BiSbSeTe2 (R3m), two-dimensional (2D) nanosheet, 3-layer stack / revPBE+D3(BJ) / cleavage energy: 0.69 J/m2
BiSbI6 (P312), two-dimensional (2D) nanosheet, 2-layer stack / PBE+D3(BJ) / cleavage energy: 0.21 J/m2
bismuth telluride Bi2Te3 (R-3m), two-dimensional (2D) nanosheet, layer number N = 1 / PET-MAD-S 1.6+D3(BJ) (machine-learned potential) / cleavage energy: 0.33 J/m2
TlGaSeTe (P63mc), sheet, 1 layer / PBE+D3(BJ) / cleavage energy: 0.33 J/m2
2H-SnS2 (P-3m1), sheet, 4 layers / PBE+D3 / cleavage energy: 0.34 J/m2
SnPtS2Se2 (P2/m), two-dimensional (2D) nanosheet, 2-layer stack / DFT (LDA) / cleavage energy: 0.28 J/m2
TiOCl (Pmmn), two-dimensional (2D) nanosheet, layer number N = 1 / rVV10 / cleavage energy: 0.29 J/m2
WSeTe (R3m), sheet, 2 layers / DFT (LDA) / cleavage energy: 0.25 J/m2
zirconium selenide ZrSe3 (P21/m), two-dimensional (2D) nanosheet, 2-layer stack / r2SCAN+D3(BJ) / cleavage energy: 0.37 J/m2
NbWS2Se2 (Cm), two-dimensional (2D) nanosheet, layer number N = 1 / PBE+D3(BJ) / cleavage energy: 0.62 J/m2
Bi3SbTe6 (Cm), two-dimensional (2D) nanosheet, layer number N = 1 / PET-OMAD-S+D3(BJ) (machine-learned potential) / cleavage energy: 0.73 J/m2
TiSnSSe3 (Cm), sheet, 2 layers / optB86b-vdW / cleavage energy: 0.33 J/m2